{"formula": "chalcopyrite BeSnN2", "xc": "r2SCAN", "remark": "signs depend on the cell's orientation", "lattice contribution to the linear electro-optic coefficient r41 [pm/V]": 1.36, "lattice contribution to the linear electro-optic coefficient r63 [pm/V]": 1.04}
{"formula": "AgIn5Se4S4", "sg": "P-42m", "xc": "HSE06+SOC", "relaxation-time-normalized electrical conductivity of the undoped crystal parallel to the a axis at 900 K [×10¹⁸ per Ω m s]": 0.0064, "intrinsic σ/τ along c at 900 K [×10¹⁸ per Ω m s]": 0.0050}
{"formula": "RbAgZrTe2S", "sg": "P21/m", "xc": "r²SCAN+rVV10", "avg. Bader charge (Rb) [e]": 0.80, "avg. Bader charge (Ag) [e]": 0.06, "avg. Bader charge (Zr) [e]": 1.99, "avg. Bader charge (Te) [e]": -0.81, "avg. Bader charge (S) [e]": -1.22}
{"formula": "Ca4As3", "sg": "Pbam", "case": "small hole polaron", "xc": "r²SCAN+rVV10", "E_ST [eV]": 0.06, "level position above the VBM [eV]": 0.49, "lattice distortion energy [eV]": 0.43}